Compound & Symmetry & Case & Theory & Remark & Result \\
\hline
Mn6RuRh & P4/mmm & - & r²SCAN & - & mean atomic volume 14.0 Å³ per atom \\
a-As$_{27}$Ge$_{27}$S$_{26}$Se$_{20}$ & - & - & r2SCAN+rVV10 & a learned potential made the glass & mean Born charge of As 0.39 e; mean Born charge of Ge 2.22 e; mean Born charge of S -1.75 e; mean Born charge of Se -1.30 e \\
TiNb$_{2}$C$_{2}$ & C2/c & Ag-on-Ti substitution, 1 in 6 & r²SCAN & - & D(E) averaged from about 0.4 eV below to about 0.4 eV above E$_{F}$ 0.442 states/eV per atom \\
dithorium oxide phosphate (Th$_{2}$O(PO$_{4}$)$_{2}$) & Cmce & p-type transport & r2SCAN with spin–orbit coupling & - & S at carrier concentration 1e+18 cm⁻³ and T = 900 K 782 μV/K; S at carrier concentration 1e+19 cm⁻³ and T = 900 K 584 μV/K; S at carrier concentration 1e+20 cm⁻³ and T = 900 K 386 μV/K; S at carrier concentration 1e+21 cm⁻³ and T = 900 K 194 μV/K \\
amorphous Hf82Si13Y5 oxide & - & - & r2SCAN+rVV10 & a learned potential made the glass; this method failed its lab check; its conductivities tend to be low & κ$_{AF}$(300 K) 0.771 W/m·K; thermal diffusivity D at T = 300 K 0.315 mm²/s \\
FeCuAl$_{2}$ & P4/mmm & - & r²SCAN & - & avg. Bader charge (Fe) -1.65 e; avg. Bader charge (Cu) -1.44 e; avg. Bader charge (Al) 1.55 e \\
MgTiIrPt & I$\bar{4}$m2 & - & r²SCAN & - & magnitude of the Ti quadrupole coupling constant 3.53 MHz; highest pure quadrupole resonance frequency of titanium 0.757 MHz \\
Ba$_{2}$Ca$_{3}$Al$_{3}$Ge$_{4}$ & P$\bar{6}$2m & - & r²SCAN & - & electric field gradient (EFG) V$_{zz}$ at barium nuclei 0.74 ×10²¹ V/m²; barium electric field gradient (EFG) asymmetry parameter 0.00; magnitude of the Ba quadrupole coupling constant 4.21 MHz; highest pure quadrupole resonance frequency of barium 2.11 MHz; electric field gradient (EFG) V$_{zz}$ at calcium nuclei -0.66 ×10²¹ V/m²; calcium electric field gradient (EFG) asymmetry parameter 0.04 \\
F-43m CdTe(110) on F-43m GaN(110) & - & - & r2SCAN+rVV10 & - & work of separation 0.85 J/m2; shortest interatomic distance across the interface 2.27 Å; dipole-induced potential shift at the interface -0.24 eV \\
Y$_{2}$IrAl$_{8}$ & P4/mmm & - & r²SCAN & - & mean atomic volume 18.5 Å³ per atom \\
Bi$_{2}$ScAlO$_{6}$ & P2$_{1}$/c & - & r²SCAN & - & effective mass of holes at 7° to the ab-plane normal 0.85 m_0; hole effective mass along the b axis 1.7 m_0; hole effective mass at 7° from the a axis 2.1 m_0 \\
Sr$_{2}$Hg$_{2}$PAs & P$\bar{6}$m2 & - & r²SCAN & - & ρ$_{calc}$ 7.123 g/cc; mean nearest-neighbor separation 2.988 Å; unit cell dimension a 4.828 Å; lattice constant c 7.878 Å; average distance from the Hg site to its 3 nearest neighbors 2.788 Å \\